Calculated properties

| compound | symmetry | case | method | remark | surface energy [J/m²] |
|---|---|---|---|---|---|
| Ge$_{3}$SbTe$_{6}$(10-1) | P2$_{1}$/m | - | r2SCAN+rVV10 | perhaps lowered by a distortion | 0.23 |
| SrYMnFeO$_{6}$(10-14) | R3 | - | r2SCAN+U | may be polar | 1.29 |
| BaCoGe(100) | P4/nmm | film thickness 14.0 Å | PBEsol | - | 0.83 |
| Li2SnSeS2 | Cmc21 | (111) surface | r2SCAN+rVV10 | - | 0.56 |
| NbRh$_{2}$Al$_{3}$(110) | P4/mmm | film thickness 6.2 Å | HSEsol+SOC | doubtful: it includes the strain energy of another functional's geometry | 2.29 |
| Ca$_{2}$SnS$_{4}$(101) | Pbam | - | r2SCAN+rVV10 | - | 0.68 |
| 2H-molybdenum disulphide(0001) | P6$_{3}$/mmc | - | r2SCAN+rVV10 | - | 0.19 |
| PtTeCl$_{2}$(11-1) | P-1 | - | r2SCAN+rVV10 | - | 0.28 |
| calcium metaantimonate(11-24) | P6$_{3}$/mcm | - | r²SCAN | - | 1.13 |
| InAl$_{2}$C(10-10) | P6$_{3}$/mmc | film thickness 8.1 Å | PET-OMAD-S (machine-learned potential) | - | 1.07 |
| barium copper sulfur fluoride(101) | P4/nmm | - | r2SCAN+rVV10 | - | 0.63 |
| La$_{6}$Au$_{2}$N(011) | P2$_{1}$/c | - | r²SCAN | - | 0.77 |
| half-Heusler zirconium nickel tin(111) | - | non-spin-polarized | r²SCAN | - | 1.89 |
| C$_{6}$H$_{15}$NO$_{8}$(100) | P2$_{1}$ | terminated by H (out of HO) over H, O (out of HO) and H | r2SCAN+rVV10 | - | 0.17 |
| GdNi$_{3}$(01-15) | R-3m | - | r²SCAN | perhaps lowered by a distortion | 1.67 |
| YPaC$_{2}$(10-14) | R-3m | - | r²SCAN | - | 1.09 |
| zircon-type holmium orthovanadate(100) | - | terminated by O over HoVO$_{2}$ | r²SCAN | - | 0.67 |
| Zr5N2 | C2/c | (31-1) surface | r²SCAN | - | 2.14 |
| K$_{2}$BiPaO$_{6}$(100) | Fm-3m | - | r²SCAN | may be polar | 1.03 |
| ZnGa$_{2}$SiN$_{4}$(112) | I-42m | - | r²SCAN | may be polar | 2.69 |
| SrZrSi$_{2}$O$_{7}$(110) | P2$_{1}$/c | - | r²SCAN | - | 1.23 |
| Ag$_{2}$ZnSiO$_{4}$(010) | Pc | terminated by O over AgZnO | r²SCAN | - | 0.65 |
| Yb2Hf3O8 | P-1 | (122) surface | r²SCAN | - | 1.02 |
| Pd$_{4}$Au$_{2}$Hg$_{2}$Sb(130) | Cmmm | - | r²SCAN | - | 0.75 |
| BaTcO$_{3}$(10-10) | P6$_{3}$/mmc | - | r²SCAN | - | 1.03 |
| KZn(HPO4)(H2PO4)·H2O | P-1 | (100) surface, ending in H over O (out of HO2), HO (out of HO2) and HO | r²SCAN | - | 0.58 |
| RbGaSbH(11-20) | P3m1 | film thickness 8.7 Å | r2SCAN+D4 | doubtful: it includes the strain energy of another functional's geometry | 0.45 |
| Ca$_{15}$Mg$_{6}$Sb$_{4}$As$_{2}$S$_{12}$(302) | C2/m | - | r2SCAN+rVV10 | - | 0.64 |
| Ca3SiO | Pnma | (100) surface | r2SCAN+rVV10 | - | 0.97 |
| Rb$_{3}$BiO$_{3}$(111) | P2$_{1}$3 | - | r²SCAN | may be polar | 0.37 |
| Ag2In2Te3S | C2 | (101) surface | r2SCAN+rVV10 | - | 0.42 |
| Nb$_{5}$Ru(110) | P4/mmm | film thickness 9.1 Å | r²SCAN | - | 2.42 |